DFT results

| Compound | Space group | System | Theory | Remark | Result |
|---|---|---|---|---|---|
| α-cristobalite GeO2 | P41212 | N on O's site | r2SCAN with HSE06 band edges | - | (+/0) thermodynamic transition level above the valence band edge 1.24 eV; (+/0) thermodynamic transition level below the conduction band edge 4.21 eV; (0/-) thermodynamic transition level above the valence band edge 3.48 eV; (0/-) thermodynamic transition level below the conduction band edge 1.97 eV |
| Bi2 O1 S2 | P4/nmm | fluorine dopant on a sulfur site, Wyckoff 2c, x = 0.25, y = 0.25, z = 0.81 | r2SCAN+rVV10 with HSE06 band edges | further charges may be stable | (+/0) thermodynamic transition level above the valence band edge 1.28 eV; (+/0) thermodynamic transition level below the conduction band edge 0.00 eV |
| K1 La1 Na1 Nb1 O5 | P4/nmm | zirconium dopant on a lanthanum site | r2SCAN with HSE06 band edges | further charges may be stable | (+/0) thermodynamic transition level above the valence band edge 4.40 eV; (+/0) thermodynamic transition level below the conduction band edge 0.67 eV; (0/-) thermodynamic transition level above the valence band edge 4.73 eV; (0/-) thermodynamic transition level below the conduction band edge 0.34 eV |
| Ca2 O4 Pd1 | Pbam | palladium-on-calcium antisite defect | r2SCAN with HSE06 band edges | further charges may be stable | (2+/+) thermodynamic transition level above the valence band edge 0.30 eV; (2+/+) thermodynamic transition level below the conduction band edge 2.14 eV; (+/0) thermodynamic transition level above the valence band edge 1.37 eV; (+/0) thermodynamic transition level below the conduction band edge 1.07 eV |
| Hf1 O4 Zr1 | Pc | lanthanum dopant on a zirconium site complexed with a scandium dopant on a hafnium site, ordered alloy | HSE06 | - | (0/2-) thermodynamic transition level above the valence band edge 1.27 eV; (0/2-) thermodynamic transition level below the conduction band edge 4.31 eV |
| Ca1 Se1 Sr1 Te1 | R3m | lanthanum dopant on a calcium site | HSE06 | - | (+/0) thermodynamic transition level above the valence band edge 2.37 eV; (+/0) thermodynamic transition level below the conduction band edge 0.04 eV |
| Al6 F21 Na1 Rb2 | C2 | oxygen dopant on a fluorine site, Wyckoff 4c, x = 0.03, y = 0.65, z = 0.29 | r2SCAN with HSE06 band edges | By its imaginary polar vibration the perfect crystal would distort at 0 K, and these numbers are for the undistorted form | (+/0) thermodynamic transition level above the valence band edge 1.46 eV; (+/0) thermodynamic transition level below the conduction band edge 8.10 eV; (0/-) thermodynamic transition level above the valence band edge 4.33 eV; (0/-) thermodynamic transition level below the conduction band edge 5.23 eV |
| magnesite (MgCO3) | - | sulfur dopant on an oxygen site | r2SCAN with HSE06 band edges | further charges may be stable | (2+/+) thermodynamic transition level above the valence band edge 0.98 eV; (2+/+) thermodynamic transition level below the conduction band edge 6.18 eV; (+/0) thermodynamic transition level above the valence band edge 1.74 eV; (+/0) thermodynamic transition level below the conduction band edge 5.42 eV |
| YCuOSe | P4/nmm | F on Se's site | HSE06 | - | (+/-) thermodynamic transition level above the valence band edge 1.17 eV; (+/-) thermodynamic transition level below the conduction band edge 1.26 eV |
| C12H16CaK2N12O16 | C2/m | lithium dopant on a calcium site | r2SCAN+rVV10 with HSE06 band edges | further charges may be stable | (0/-) thermodynamic transition level above the valence band edge 2.25 eV; (0/-) thermodynamic transition level below the conduction band edge 3.95 eV |
| Ca2 O4 Zr1 | Pbam | cobalt dopant on a zirconium site | r2SCAN with HSE06 band edges | further charges may be stable | (2-/3-) thermodynamic transition level above the valence band edge 5.40 eV |
| Be5 Se2 Te3 | I-4m2 | interstitial beryllium | HSE06 | further charges may be stable | (2+/+) thermodynamic transition level above the valence band edge 1.35 eV; (2+/+) thermodynamic transition level below the conduction band edge 1.31 eV; (+/0) thermodynamic transition level above the valence band edge 2.01 eV; (+/0) thermodynamic transition level below the conduction band edge 0.64 eV |
| Lu1 Te2 Tl1 | R-3m | magnesium dopant on a lutetium site | HSE06 | - | (0/-) thermodynamic transition level above the valence band edge 0.00 eV; (0/-) thermodynamic transition level below the conduction band edge 0.96 eV |
| orthorhombic Sr2Si | - | boron dopant on a silicon site | r2SCAN with HSE06 band edges | - | (2+/0) thermodynamic transition level above the valence band edge 0.46 eV; (2+/0) thermodynamic transition level below the conduction band edge 0.36 eV; (0/-) thermodynamic transition level above the valence band edge 0.70 eV; (0/-) thermodynamic transition level below the conduction band edge 0.11 eV |
| wurtzstannite Cu2ZnSnS4 | - | vacant copper site | r2SCAN with HSE06 band edges | - | (0/-) thermodynamic transition level above the valence band edge 0.07 eV; (0/-) thermodynamic transition level below the conduction band edge 1.15 eV |
| NaLaGa4S8 | Fddd | Na vacancy | DD-RSH-CAM | further charges may be stable | (+/0) thermodynamic transition level above the valence band edge 0.53 eV; (+/0) thermodynamic transition level below the conduction band edge 3.30 eV; (0/-) thermodynamic transition level above the valence band edge 0.56 eV; (0/-) thermodynamic transition level below the conduction band edge 3.28 eV |
| wurtzite GaN | P63mc | Fe on Ga's site next to Sn on Ga's site | r2SCAN | - | (+/0) thermodynamic transition level above the valence band edge 1.99 eV |
| As3 P1 Si2 Zn2 | C2 | silicon-on-zinc antisite defect | HSE06 | - | (2+/+) thermodynamic transition level above the valence band edge 1.22 eV; (2+/+) thermodynamic transition level below the conduction band edge 0.57 eV; (+/0) thermodynamic transition level above the valence band edge 1.41 eV; (+/0) thermodynamic transition level below the conduction band edge 0.38 eV |
| cubic In2O3 | - | vacant indium site | r2SCAN | v_In(+2) can rearrange into a lower defect; the host may rearrange around v_In(+2); the host may rearrange around v_In(+1) | (2+/+) thermodynamic transition level above the valence band edge -0.13 eV |
| 4H-AlN | - | vacant nitrogen site, on the 2a site, fractional coordinates 0, 0, 0.31 | r2SCAN with HSE06 band edges | - | (3+/2+) thermodynamic transition level above the valence band edge 0.77 eV; (3+/2+) thermodynamic transition level below the conduction band edge 4.54 eV; (2+/+) thermodynamic transition level above the valence band edge 1.09 eV; (2+/+) thermodynamic transition level below the conduction band edge 4.22 eV; (+/0) thermodynamic transition level above the valence band edge 4.14 eV; (+/0) thermodynamic transition level below the conduction band edge 1.17 eV |
| Ca2Mg(PO4)2·2H2O | P-1 | vacant hydrogen site, 2i site at (0.08, 0.17, 0.68) | HSE06 | - | (+/0) thermodynamic transition level above the valence band edge 1.17 eV; (+/0) thermodynamic transition level below the conduction band edge 6.30 eV; (0/-) thermodynamic transition level above the valence band edge 1.72 eV; (0/-) thermodynamic transition level below the conduction band edge 5.75 eV |
| SrSi7N10 | Pc | Tb on Sr's site | HSE06 | further charges may be stable; 4f levels left out | (+/0) thermodynamic transition level above the valence band edge 3.99 eV; (+/0) thermodynamic transition level below the conduction band edge 1.33 eV; (0/-) thermodynamic transition level above the valence band edge 4.38 eV; (0/-) thermodynamic transition level below the conduction band edge 0.94 eV; (-/3-) thermodynamic transition level above the valence band edge 4.53 eV; (-/3-) thermodynamic transition level below the conduction band edge 0.80 eV |
| Cu3 O1 P1 Se3 | Cm | vacant copper site, Wyckoff site 4b, x = 0.17, y = 0.28, z = 0.59 | r2SCAN with HSE06 band edges | - | (0/-) thermodynamic transition level above the valence band edge 0.06 eV; (0/-) thermodynamic transition level below the conduction band edge 1.21 eV |
| O2 Zr1 | Pca2_1 | sodium dopant on a zirconium site | HSE06 | - | (0/-) thermodynamic transition level above the valence band edge 1.02 eV; (0/-) thermodynamic transition level below the conduction band edge 4.48 eV; (-/3-) thermodynamic transition level above the valence band edge 1.52 eV; (-/3-) thermodynamic transition level below the conduction band edge 3.99 eV |